C8H6N2S6 (P2_1/c, No. 14), external pressure of 1.5 GPa by TASK → hole effective mass (harmonic mean over directions) 1.051 m₀
SnPbScI7 (Cm, No. 8) by r²SCAN → hole effective mass (harmonic mean over directions) 1.211 m₀
SnPtS3Se (Cm, No. 8) by MS-PBEl → hole effective mass (harmonic mean over directions) 0.457 m₀
Al2SSe2 (I4_1md, No. 109), external pressure of 4 GPa by GLLB-SC → hole effective mass (harmonic mean over directions) 0.471 m₀
Cd2SnGeP2As2 (C2, No. 5) by TASK → hole effective mass (harmonic mean over directions) 0.172 m₀
Ca2Ge2TeSe3 (Pm, No. 6) by GLLB-SC → hole effective mass (harmonic mean over directions) 0.774 m₀
AsSeI (P2_1/m, No. 11) by rev-vdW-DF2 (remark: doubtful) → hole effective mass (harmonic mean over directions) 0.692 m₀
NaRhSe2 (R-3m) by r²SCAN → hole effective mass (harmonic mean over directions) 1.607 m₀
B6NP5 (Pmm2, No. 25), +3% isotropic strain within the (001) plane by GFN1-xTB (tight binding) → hole effective mass (harmonic mean over directions) 0.308 m₀, strain energy E_s 21.69 meV per atom, mean biaxial stress (tension positive) 10.20 GPa
C8H6I4 (P-1, No. 2), external pressure of 6 GPa by TASK → hole effective mass (harmonic mean over directions) 0.769 m₀
CH3N3O2Se (P-1) by TM (remark: doubtful) → hole effective mass (harmonic mean over directions) 4.266 m₀
MgAl2GeO6 (R-3, No. 148) by GGA-PBEsol → hole effective mass (harmonic mean over directions) 2.187 m₀, Voigt–Reuss–Hill shear modulus 87.51 GPa, VRH Young's modulus 217.7 GPa, C11 399.3 GPa, C12 112.0 GPa